Q: What does HSE03 give for the iron phosphide FeP (space group #139)?
A: The net magnetic moment is 0.00 μB per formula unit.

Task: estimate the r2SCAN result for intermetallic MgHfCo$_{4}$ (space group #216).
Answer: net magnetic moment 5.39 μB per formula unit

Q: What does optPBE-vdW give for intermetallic V$_{3}$MnIr$_{4}$ (space group #65) (remark: doubtful)?
A: The net magnetic moment is 0.59 μB per formula unit.

Task: estimate the r2SCAN result for intermetallic Cr$_{5}$Mn$_{2}$Fe (space group #123).
Answer: net magnetic moment 6.01 μB per formula unit

Task: estimate the PBE+U result for the sodium cobalt oxide Na$_{6}$CoO$_{4}$ (space group #137) (remark: another spin order may be lower).
Answer: net magnetic moment 3.00 μB per formula unit

Task: estimate the PBE result for HfNF (space group #129).
Answer: net magnetic moment 0.00 μB per formula unit

Q: What does PBEsol give for intermetallic Ir$_{2}$RhCo$_{3}$ (space group #156) (remark: another spin order may be lower)?
A: The net magnetic moment is 5.21 μB per formula unit.

Task: estimate the r2SCAN+rVV10 result for LiAlS2 (space group R-3m).
Answer: net magnetic moment 0.00 μB per formula unit

Q: What does r2SCAN give for orthorhombic BaSi$_{2}$?
A: The net magnetic moment is 0.00 μB per formula unit.

Q: What does WC give for the yttrium zinc iron oxide YZnFeO$_{6}$ (space group #149) (remark: doubtful; another spin order may be lower)?
A: The net magnetic moment is 1.09 μB per formula unit.

Q: What does r2SCAN+U give for the rubidium nickel oxide Rb$_{8}$Ni$_{3}$O$_{8}$ (space group #12)?
A: The net magnetic moment is 0.00 μB per formula unit.

Q: What does PBEsol give for the gadolinium copper indium oxide GdCuInO$_{4}$ (space group #107) (remark: another spin order may be lower)?
A: The net magnetic moment is 6.98 μB per formula unit.

Q: What does r2SCAN+rVV10 give for GaSn2Sb (space group Pmm2)?
A: The net magnetic moment is 0.00 μB per formula unit.

Task: estimate the vdW-DF result for intermetallic CrRh$_{2}$ (space group #141) (remark: another spin order may be lower).
Answer: net magnetic moment 1.47 μB per formula unit

Task: estimate the PBEsol result for intermetallic CoPt (space group #44) (remark: another spin order may be lower).
Answer: net magnetic moment 2.17 μB per formula unit

Task: estimate the r2SCAN result for intermetallic La$_{2}$RuAl$_{3}$ (space group #194).
Answer: net magnetic moment 0.00 μB per formula unit

Q: What does r2SCAN give for Zr3CoRh2 (space group Cmmm)?
A: The net magnetic moment is 0.00 μB per formula unit.

Q: What does r2SCAN+rVV10 give for the sodium calcium vanadium selenide NaCaV$_{2}$Se$_{4}$ (space group #10) (remark: the magnetic order is undecided)?
A: The net magnetic moment is 5.00 μB per formula unit.

Q: What does WC give for the potassium vanadium chloride KVCl$_{3}$ (space group #194) (remark: not the ground state)?
A: The net magnetic moment is 2.99 μB per formula unit.

Task: estimate the r2SCAN result for the potassium lead indium oxide K$_{2}$PbIn$_{2}$O$_{6}$ (space group #63).
Answer: net magnetic moment 0.00 μB per formula unit

Q: What does r2SCAN+rVV10 give for the chromium niobium selenide CrNb$_{4}$Se$_{8}$ (space group #194)?
A: The net magnetic moment is 0.00 μB per formula unit.

Q: What does PBE give for the tantalum osmium boride Ta$_{7}$Os$_{2}$B$_{4}$ (space group #71)?
A: The net magnetic moment is 0.00 μB per formula unit.

Q: What does r2SCAN give for the hafnium titanium nitride HfTi$_{5}$N$_{4}$ (space group #12)?
A: The net magnetic moment is 0.00 μB per formula unit.

Q: What does r2SCAN give for Nd2CuO4-type La$_{2}$PdO$_{4}$?
A: The net magnetic moment is 0.00 μB per formula unit.

Task: estimate the r2SCAN result for the palladium boride Pd$_{3}$B (space group #62).
Answer: net magnetic moment 0.00 μB per formula unit

Task: estimate the r2SCAN result for Nd2O3 (space group Ia-3) (remark: 4f moments left out).
Answer: net magnetic moment 0.00 μB per formula unit

Q: What does PBE give for the vanadium tin selenide VSnSe$_{4}$ (space group #10) (remark: another spin order may be lower)?
A: The net magnetic moment is 0.92 μB per formula unit.

Q: What does r2SCAN give for Ti2NbVO8 (space group Pmmm) (remark: another spin order may be lower)?
A: The net magnetic moment is 1.66 μB per formula unit.

Q: What does r2SCAN give for the strontium scandium arsenide SrSc$_{3}$As$_{3}$ (space group #129) (remark: the magnetic order is undecided)?
A: The net magnetic moment is 0.4 μB per formula unit.

Task: estimate the r2SCAN result for Cr4Zn2CAs (space group P-3m1) (remark: doubtful; another spin order may be lower).
Answer: net magnetic moment 4.92 μB per formula unit

Q: What does r2SCAN give for Mn5Pt (space group Cmmm)?
A: The net magnetic moment is 0.00 μB per formula unit.

Q: What does r2SCAN give for intermetallic Li$_{5}$PdZn (space group #160)?
A: The net magnetic moment is 0.00 μB per formula unit.